Simulation summary

formula; space group; method; result
rhombohedral ReBr3 (rhenium tribromide); No. 166; r2SCAN+rVV10; "percentage lattice strain Δa/a at 1% volume dilatation 0.08; relative change in cell parameter c (%) for a relative volume change of 1% 0.85"
VTe2; C2/m; r2SCAN+rVV10; "percentage lattice strain Δa/a at 1% volume dilatation 0.09; per cent change in b-axis length for a unit-cell volume change of 1 per cent 0.11; relative change in cell parameter c (%) for a relative volume change of 1% 0.80"
tetragonal Ag4TeO5; No. 87; r2SCAN meta-GGA; "percentage lattice strain Δa/a at 1% volume dilatation 0.47; relative change in cell parameter c (%) for a relative volume change of 1% 0.07"